Simulation summary

Ca<sub>2</sub>RuIrO<sub>6</sub> (C2/m, monoclinic)
functional: time-dependent r²SCAN
main peak of electron energy loss by TDDFT: 36.8 eV

Ca<sub>4</sub>IrO<sub>6</sub> (R-3c, rhombohedral)
functional: time-dependent r²SCAN
main peak of electron energy loss by TDDFT: 37.1 eV